DFT results

Calculations on the (0 1 0) Hf<sub>2</sub>CuGe<sub>4</sub> surface in Cmcm, no. 63 with DFT (LDA) yield a vacuum work function of 4.53 eV.

Calculations on the (0 0 1) ScGeO surface in P4/nmm, no. 129 with DFT-r2SCAN yield a vacuum work function of 4.97 eV.

Calculations on a 2D sheet of Mn<sub>2</sub>SSe<sub>2</sub> (two layers, parallel, Se over S) with HSE12s yield a vacuum work function of 6.07 eV.

Calculations on the (100) surface of Ti5Mn4Fe in P4/mmm (ending in Mn4Fe over 5 Ti) with DFT-r2SCAN yield a vacuum work function of 3.66 eV.

With DFT-PBEsol, we obtain for the (1 1 0) PdAu<sub>2</sub>Sn<sub>2</sub>Sb<sub>2</sub> surface in C2/m, no. 12 (11.9 Å film) a vacuum work function of 4.46 eV.

Calculations on the (0 0 1) alpha-TiPt surface (top layer Ti, then Pt) with DFT-r2SCAN yield a vacuum work function of 3.88 eV.

Calculations on the (0 4 1) BaPd<sub>3</sub>Ag<sub>2</sub> surface in Cmmm, no. 65 with DFT-r2SCAN yield a vacuum work function of 3.48 eV.

With DFT-r2SCAN, we obtain for the (211) surface of CaPd4Si2 in P42/mnm a vacuum work function of 4.15 eV.

With DFT-r2SCAN, we obtain for the (1 0 0) YRh<sub>2</sub> surface in Fd-3m, no. 227 (top layer 2 Rh, then Y) a vacuum work function of 4.25 eV.

With r2SCAN+SOC, we obtain for the (0 1 0) Y<sub>5</sub>S<sub>6</sub> surface in C2/m, no. 12 (5.8 Å film) a vacuum work function of 2.77 eV.

Calculations on the (1 5 1) Mn<sub>2</sub>B<sub>3</sub> surface in Cmcm, no. 63 with DFT-r2SCAN yield a vacuum work function of 4.55 eV.

With DFT-r2SCAN, we obtain for the (001) surface of ScNiPtCu in Pmmm (ending in PtCu over ScNi) a vacuum work function of 4.62 eV.

Calculations on the (10-10) NpGa<sub>2</sub> surface in P6/mmm, no. 191 (top layer Ga, then Np) with DFT-r2SCAN yield a vacuum work function of 4.67 eV.

Calculations on the (100) surface of Mg2Rh5GeB2 in P4/mbm (ending in Rh over Mg) with DFT-r2SCAN yield a vacuum work function of 3.97 eV.

With DFT-r2SCAN, we obtain for the (0 1 0) Tb<sub>2</sub>Rh<sub>3</sub>Sn<sub>5</sub> surface in Cmc2<sub>1</sub>, no. 36 (top layer Rh, then Sn and Sn) a vacuum work function of 4.40 eV.

Calculations on the (1 0 0) WPtCu surface in P4/nmm, no. 129 (5.5 Å film) with r2SCAN+rVV10 yield a vacuum work function of 4.76 eV.